Simulation summary

| compound | space group | system | functional | exfoliation energy per unit area (HSE06+TS-vdW) [meV Å⁻²] |
|---|---|---|---|---|
| SiSeS | P2_1/c | scheme: MBD-FI, parts: layers | HSE06+TS | 12.3 |